Computed values

Calculations on Ba6PdSe5 (C2/m) with r²SCAN and r²SCAN+rVV10 yield a clamped-ion dielectric permittivity ε(∞) of 5.53, a lattice contribution to the static dielectric constant of 7.32, a refractive index of 2.35, a birefringence of 0.002, a sub-gap reflectivity R of 0.163 and an αe of 61.5 Å³ per formula unit.